Calculated properties

At the r2SCAN+U shifted to the HSE06 gap level, Ca2Fe3Sb(PO4)6 in R3 shows a n(0) of 1.71, an electronic contribution to the dielectric constant of 2.91, an index of refraction n for 589 nm light of 1.74, a long-wavelength refractive-index anisotropy of 0.019, a birefringence (λ = 589 nm) of 0.016 and an Abbe value of 28.

According to r2SCAN shifted to the HSE06 gap, GdAcV2O8 in I-4m2, #119 has a n(0) of 2.00, an electronic contribution to the dielectric constant of 4.02, an index of refraction n for 589 nm light of 2.05, a long-wavelength refractive-index anisotropy of 0.158, a birefringence (λ = 589 nm) of 0.172 and an Abbe value of 28.

According to r2SCAN shifted to the HSE06 gap + spin-orbit coupling, RbPbCl3 in R-3 has a n(0) of 1.79, an electronic contribution to the dielectric constant of 3.21, an index of refraction n for 589 nm light of 1.85, a long-wavelength refractive-index anisotropy of 0.020, a birefringence (λ = 589 nm) of 0.024 and an Abbe value of 20.

According to r2SCAN shifted to the HSE06 gap + spin-orbit coupling, BiScCl6 in C2, #5 has a n(0) of 1.97, an electronic contribution to the dielectric constant of 3.88, an index of refraction n for 589 nm light of 2.04, a long-wavelength refractive-index anisotropy of 0.094, a birefringence (λ = 589 nm) of 0.111 and an Abbe value of 18.

According to r2SCAN shifted to the HSE06 gap, BaYb2Mo4O16 in C2/c, #15 has a n(0) of 1.95, an electronic contribution to the dielectric constant of 3.82, an index of refraction n for 589 nm light of 1.98, a long-wavelength refractive-index anisotropy of 0.016, a birefringence (λ = 589 nm) of 0.016 and an Abbe value of 47.

At the r2SCAN+U shifted to the HSE06 gap level, Fe9(PO4)8 in P-1, #2 shows a n(0) of 1.83, an electronic contribution to the dielectric constant of 3.34, an index of refraction n for 589 nm light of 1.86, a long-wavelength refractive-index anisotropy of 0.046, a birefringence (λ = 589 nm) of 0.226 and a lowest photon energy with direct absorption coefficient α_dir ≥ 1 μm⁻¹ of 1.95 eV.

At the r2SCAN+rVV10 shifted to the HSE06 gap level, C16H18CdN12O2S2 in P-1, #2 shows a n(0) of 1.81, an electronic contribution to the dielectric constant of 3.28, an index of refraction n for 589 nm light of 1.86, a long-wavelength refractive-index anisotropy of 0.240, a birefringence (λ = 589 nm) of 0.268 and an Abbe value of 21.

At the r2SCAN shifted to the HSE06 gap + spin-orbit coupling level, AgMg2NpO6 in R3, #146 shows a n(0) of 2.47, an electronic contribution to the dielectric constant of 6.10, an index of refraction n for 589 nm light of 2.61, a long-wavelength refractive-index anisotropy of 0.030, a birefringence (λ = 589 nm) of 0.552 and a lowest photon energy with direct absorption coefficient α_dir ≥ 1 μm⁻¹ of 1.88 eV.

According to r2SCAN shifted to the HSE06 gap, Lu2W3O12 in Pbcn, #60 has a n(0) of 1.72, an electronic contribution to the dielectric constant of 2.97, an index of refraction n for 589 nm light of 1.75, a long-wavelength refractive-index anisotropy of 0.006, a birefringence (λ = 589 nm) of 0.007 and an Abbe value of 37.

At the r2SCAN+U+rVV10 shifted to the HSE06 gap level, KCoVCl6 in C2, #5 shows a n(0) of 1.75, an electronic contribution to the dielectric constant of 3.07, an index of refraction n for 589 nm light of 1.79, a long-wavelength refractive-index anisotropy of 0.040, a birefringence (λ = 589 nm) of 0.049 and an Abbe value of 27.

At the r2SCAN+rVV10 shifted to the HSE06 gap level, Ga2UBr8 in C2/m shows a n(0) of 1.92, an electronic contribution to the dielectric constant of 3.70, an index of refraction n for 589 nm light of 1.99, a long-wavelength refractive-index anisotropy of 0.137, a birefringence (λ = 589 nm) of 0.166 and a lowest photon energy with direct absorption coefficient α_dir ≥ 1 μm⁻¹ of 3.16 eV.

At the r2SCAN shifted to the HSE06 gap level, B6Sb in R-3m, #166 shows a n(0) of 2.80, an electronic contribution to the dielectric constant of 7.81, an index of refraction n for 589 nm light of 2.93, a long-wavelength refractive-index anisotropy of 0.094, a birefringence (λ = 589 nm) of 0.136 and an Abbe value of 18.

According to r2SCAN shifted to the HSE06 gap, K2ZrSi3O9·H2O in P212121 has a n(0) of 1.59, an electronic contribution to the dielectric constant of 2.52, an index of refraction n for 589 nm light of 1.60, a long-wavelength refractive-index anisotropy of 0.015, a birefringence (λ = 589 nm) of 0.016 and an Abbe value of 60. Experiment gives it a refractive index of 1.596 (umbite, single crystal, at 589 nm, least principal value).

According to r2SCAN+rVV10 shifted to the HSE06 gap, PuBr2Cl2 in Cmmm, #65 has a n(0) of 2.02, an electronic contribution to the dielectric constant of 4.07, an index of refraction n for 589 nm light of 2.18, a long-wavelength refractive-index anisotropy of 0.209, a birefringence (λ = 589 nm) of 0.315 and a lowest photon energy with direct absorption coefficient α_dir ≥ 1 μm⁻¹ of 2.42 eV.

At the r2SCAN shifted to the HSE06 gap + spin-orbit coupling level, Bi3TiSbO9 in P2_1, #4 shows a n(0) of 2.32, an electronic contribution to the dielectric constant of 5.38, an index of refraction n for 589 nm light of 2.40, a long-wavelength refractive-index anisotropy of 0.044, a birefringence (λ = 589 nm) of 0.052 and an Abbe value of 22.

According to r2SCAN+rVV10 shifted to the HSE06 gap, CdC4O4·2H2O in P21/c has a n(0) of 1.82, an electronic contribution to the dielectric constant of 3.31, an index of refraction n for 589 nm light of 1.88, a long-wavelength refractive-index anisotropy of 0.415, a birefringence (λ = 589 nm) of 0.473 and an Abbe value of 19.

According to r2SCAN shifted to the HSE06 gap, Na3OsO5 in P3_121, #152 has a n(0) of 2.09, an electronic contribution to the dielectric constant of 4.35, a long-wavelength refractive-index anisotropy of 0.106, a birefringence (λ = 589 nm) of 0.452, a lowest photon energy with direct absorption coefficient α_dir ≥ 1 μm⁻¹ of 1.99 eV and a calculated absorption onset relative to the band gap of 0.01 eV.

At the r2SCAN+rVV10 shifted to the HSE06 gap level, Cs2NbBr5Cl in I4mm, #107 shows a n(0) of 1.93, an electronic contribution to the dielectric constant of 3.73, an index of refraction n for 589 nm light of 2.01, a long-wavelength refractive-index anisotropy of 0.034, a birefringence (λ = 589 nm) of 0.043 and a lowest photon energy with direct absorption coefficient α_dir ≥ 1 μm⁻¹ of 1.75 eV.

At the r2SCAN+rVV10 shifted to the HSE06 gap level, Rb4CeU3Te8 in R-3m shows a n(0) of 2.66, an electronic contribution to the dielectric constant of 7.10, an index of refraction n for 589 nm light of 2.29, a long-wavelength refractive-index anisotropy of 0.493, a birefringence (λ = 589 nm) of 0.166 and a lowest photon energy with direct absorption coefficient α_dir ≥ 1 μm⁻¹ of 0.95 eV.

At the r2SCAN+rVV10 shifted to the HSE06 gap level, In5P3S3 in Pmm2, #25 shows a n(0) of 2.64, an electronic contribution to the dielectric constant of 6.96, an index of refraction n for 589 nm light of 2.96, a long-wavelength refractive-index anisotropy of 0.024, a birefringence (λ = 589 nm) of 0.061 and a lowest photon energy with direct absorption coefficient α_dir ≥ 1 μm⁻¹ of 2.02 eV.

According to r2SCAN shifted to the HSE06 gap, Rb3Ag2HP4O14 in P-1, #2 has a n(0) of 1.80, an electronic contribution to the dielectric constant of 3.24, an index of refraction n for 589 nm light of 2.15, a long-wavelength refractive-index anisotropy of 0.552, a birefringence (λ = 589 nm) of 1.303 and a lowest photon energy with direct absorption coefficient α_dir ≥ 1 μm⁻¹ of 2.45 eV.

According to r2SCAN+rVV10 shifted to the HSE06 gap, CsLaMgI6 in P312, #149 has a n(0) of 1.87, an electronic contribution to the dielectric constant of 3.50, an index of refraction n for 589 nm light of 1.93, a long-wavelength refractive-index anisotropy of 0.034, a birefringence (λ = 589 nm) of 0.043 and an Abbe value of 19.

According to r2SCAN shifted to the HSE06 gap, K3Ca(CO3)(PO4) in P2_1/m, #11 has a n(0) of 1.55, an electronic contribution to the dielectric constant of 2.40, an index of refraction n for 589 nm light of 1.56, a long-wavelength refractive-index anisotropy of 0.064, a birefringence (λ = 589 nm) of 0.067 and an Abbe value of 70.

According to r2SCAN+rVV10 shifted to the HSE06 gap, Ba2MnSe3 in Pnma has a n(0) of 2.33, an electronic contribution to the dielectric constant of 5.44, an index of refraction n for 589 nm light of 2.48, a long-wavelength refractive-index anisotropy of 0.031, a birefringence (λ = 589 nm) of 0.043 and a lowest photon energy with direct absorption coefficient α_dir ≥ 1 μm⁻¹ of 3.02 eV.

At the r2SCAN+U shifted to the HSE06 gap level, Rb2CaMnF6 in Fm-3m, #225 shows a n(0) of 1.47, an electronic contribution to the dielectric constant of 2.16, an index of refraction n for 589 nm light of 1.48, an Abbe value of 91, a lowest photon energy with direct absorption coefficient α_dir ≥ 1 μm⁻¹ of 7.85 eV and a calculated absorption onset relative to the band gap of 2.61 eV.

According to r2SCAN shifted to the HSE06 gap, K2Pu3O8(TeO3)2 in P-1, #2 has a n(0) of 1.99, an electronic contribution to the dielectric constant of 3.97, an index of refraction n for 589 nm light of 2.11, a long-wavelength refractive-index anisotropy of 0.156, a birefringence (λ = 589 nm) of 0.245 and a lowest photon energy with direct absorption coefficient α_dir ≥ 1 μm⁻¹ of 2.71 eV.

According to r2SCAN+rVV10 shifted to the HSE06 gap, C3H4KN9O3 in P-1, #2 has a n(0) of 1.70, an electronic contribution to the dielectric constant of 2.90, an index of refraction n for 589 nm light of 1.74, a long-wavelength refractive-index anisotropy of 0.185, a birefringence (λ = 589 nm) of 0.197 and an Abbe value of 28.

According to r2SCAN shifted to the HSE06 gap, Np(SO4)2 in C2/m, #12 has a n(0) of 1.84, an electronic contribution to the dielectric constant of 3.38, an index of refraction n for 589 nm light of 1.87, a long-wavelength refractive-index anisotropy of 0.229, a birefringence (λ = 589 nm) of 0.256 and an Abbe value of 32.

According to r2SCAN shifted to the HSE06 gap, Ba2EuSbO6 in Fm-3m, #225 has a n(0) of 1.86, an electronic contribution to the dielectric constant of 3.47, an index of refraction n for 589 nm light of 1.89, an Abbe value of 43, a lowest photon energy with direct absorption coefficient α_dir ≥ 1 μm⁻¹ of 3.75 eV and a calculated absorption onset relative to the band gap of 0.15 eV.

At the r2SCAN shifted to the HSE06 gap level, CsRb2PtO4 in Immm, #71 shows a n(0) of 2.06, an electronic contribution to the dielectric constant of 4.22, an index of refraction n for 589 nm light of 2.35, a long-wavelength refractive-index anisotropy of 0.547, a birefringence (λ = 589 nm) of 0.832 and a lowest photon energy with direct absorption coefficient α_dir ≥ 1 μm⁻¹ of 2.24 eV.

According to r2SCAN shifted to the HSE06 gap, EuCO3 in Pnma has a n(0) of 1.80, an electronic contribution to the dielectric constant of 3.23, an index of refraction n for 589 nm light of 1.87, a long-wavelength refractive-index anisotropy of 0.133, a birefringence (λ = 589 nm) of 0.122 and a lowest photon energy with direct absorption coefficient α_dir ≥ 1 μm⁻¹ of 2.68 eV.

According to r2SCAN+rVV10 shifted to the HSE06 gap, Cs3Tb3PuS8 in R-3m has a n(0) of 2.15, an electronic contribution to the dielectric constant of 4.63, an index of refraction n for 589 nm light of 2.36, a long-wavelength refractive-index anisotropy of 0.163, a birefringence (λ = 589 nm) of 0.348 and a lowest photon energy with direct absorption coefficient α_dir ≥ 1 μm⁻¹ of 2.14 eV.